First-principles data

We ran HSE06+D3 on SiCl4 in I-43m (remark: doubtful: two programs disagree under rev-vdW-DF2) and found that its volume of the conventional unit cell (10 atoms) is 366.4 Å³ and its volume per atom is 36.64 Å³.
We ran MACE-MPA-0 (machine-learned potential) on SnGeO4 in Pmn21 and found that its volume of the conventional unit cell is 133.6 Å³ and its number of formula units Z is 2.
When C10H12Br6N4O in Fdd2 is calculated with r²SCAN+rVV10, the volume of the conventional unit cell (Z = 8) is 3604 Å³.
When Ag2Te2Se in C2/m is calculated with DFT (PBEsol), the volume of the conventional unit cell (10 atoms) is 252.3 Å³.
When RhCo2Ni9 in P4/mmm is calculated with DFT (PBEsol), the volume of the conventional unit cell (Z = 1) is 128.4 Å³ and the volume per atom is 10.70 Å³.
When Sc2HfZr3Zn6 in I4mm is calculated with HSE12s, the volume of the conventional unit cell (24 atoms) is 447.5 Å³ and the volume per atom is 18.65 Å³.
When Sn2O in P21/c is calculated with r²SCAN+rVV10, the volume of the conventional unit cell (Z = 24) is 1521 Å³ and the volume per atom is 21.13 Å³.
When ScBi2Se4Cl in C2/m is calculated with DFT (PBEsol), the volume of the conventional unit cell is 398.7 Å³ and the number of formula units Z is 2.